formula	symmetry	theory	mean energy of a set of vacancies [eV]
CsCl-type GaRh	-	r2SCAN	0.11
Ti3WAl2	P-3m1	r2SCAN	2.28